r2SCAN+rVV10 predicts that Bi4Te3Se3 [Cm] has an elastic constant C11 of 32.4 GPa, an elastic constant C12 of 15.8 GPa, an elastic constant C13 of 19.8 GPa, an elastic constant C22 of 77.9 GPa, an elastic constant C23 of 22.6 GPa and an elastic constant C33 of 72.0 GPa.

PBEsol gives ordered WSi0.5Ge0.5 [Cmmm, #65] a softest optical mode frequency at q = 0 (negative if unstable) of -146.6 1/cm.

r2SCAN+rVV10 with HSE06 band edges predicts that Li replacing Cd (Li_{Cd}) in ordered Hg0.5Cd0.5S [Pmn21, #31] (at the chemical potential limit most favorable to the defect) has a defect formation energy of the +1 charge state for EF at the valence band edge of 0.51 eV and a defect formation energy of the -1 charge state for EF at the valence band edge of 1.04 eV.

HSE06 gives a H interstitial (H_{i}) in 4M-yttrium fluoroselenide a (+/-) charge transition level above the VBM of 1.74 eV and a (+/-) charge transition level below the CBM of 1.32 eV.